First-principles data

NdCu3Fe4O12 (Im-3)
functional: r²SCAN+U
remark: 4f moments left out
total magnetic moment per atom: 0.00 μB per atom